Simulation summary

formula & symmetry & case & theory & remark & result \\
\hline
BaZn$_{2}$Ga$_{2}$N$_{4}$ & P4$_{2}$/m & - & DFT (PBEsol) & - & density 6.62 g/cm³; energy above competing phases 69 meV/atom \\
ilmenite-type ZnSnO3 & R-3 & Al on Zn's site & r2SCAN with HSE06 band edges & further charges may be stable & transition level above valence band (+1/0) 3.34 eV; transition level below conduction band (+1/0) 0.02 eV \\
strontium zinc oxysulfide (SrZnOS) & P6$_{3}$mc & - & DFT (r2SCAN) & - & highest polar longitudinal frequency 617 cm-1 \\
TiTaAlC & P6$_{3}$mc & - & DFT (r2SCAN) & - & resistivity from phonons at 300 K (in the basal plane) 14.82 μΩ cm; resistivity from phonons at 300 K (along c) 17.30 μΩ cm; electron-phonon coupling constant λ 0.211; electrons' mean free path at 300 K 12.35 nm \\
MgCu5Ge2 & P4/mmm & - & DFT (r2SCAN) & - & reflectance (450 nm) 61 %; reflectance (550 nm) 60 %; reflectance (633 nm) 56 %; reflectance (650 nm) 55 % \\
YHfAg$_{4}$ & Cmmm & - & SCAN & - & energy of formation -0.20 eV per atom \\
BaSrLaBiO$_{6}$ & Pc & - & DFT (r2SCAN) & - & bulk modulus 108 GPa \\
MnAl2Te4 & P-42m & - & r2SCAN+rVV10 & - & field gradient Vzz (Mn) -1.23 ×10²¹ V/m²; field gradient's asymmetry (Mn) 0.00; quadrupole coupling size (Mn) 9.83 MHz; highest NQR line (Mn) 2.95 MHz; field gradient Vzz (Al) -0.21 ×10²¹ V/m²; field gradient's asymmetry (Al) 0.64 \\
LaCo$_{2}$Ga & R$\bar{3}$m & - & DFT (r2SCAN) & - & unscreened plasma energy of free electrons 3.37 eV; least unscreened plasma energy over polarisations 2.72 eV; lowest plasmon 12.72 eV; plasmonic quality −ε1/ε2 at 633 nm 0.24; sunlight absorbed by an opaque piece 43 %; daylight through a 10 nm film 27 % \\
Na2SrP4O12 & P4/nbm & holes & HSE06 + spin-orbit coupling & - & Seebeck coefficient at 300 K (doping 1e+18 per cm³) 580 μV/K; Seebeck coefficient at 300 K (doping 1e+19 per cm³) 383 μV/K; Seebeck coefficient at 300 K (doping 1e+20 per cm³) 194 μV/K; Seebeck coefficient at 300 K (doping 1e+21 per cm³) 48 μV/K \\
Tc$_{3}$NiPd$_{2}$ & P2$_{1}$/m & - & DFT (r2SCAN) & - & shear modulus 105 GPa; Young's modulus 276 GPa \\
BaCuScS$_{3}$ & Cmcm & small hole polaron & DFT (r2SCAN) & no self-trapped carrier was found & trapping energy 0.00 eV \\
Mg$_{2}$Ga$_{9}$Al & P4/mmm & - & optB88-vdW & - & density of states within about 0.4 eV of the Fermi level 0.380 states/eV per atom \\
corundum-type lutetium sulfide & - & - & DFT (r2SCAN) & - & highest polar longitudinal frequency 338 cm-1 \\
RaNbO3 & Pm-3m & - & DFT (r2SCAN) & - & energy of formation -3.01 eV per atom \\
YPt2Al2 & I4/mmm & - & DFT (r2SCAN) & - & reflectance (450 nm) 44 %; reflectance (550 nm) 65 %; reflectance (633 nm) 72 %; reflectance (650 nm) 72 % \\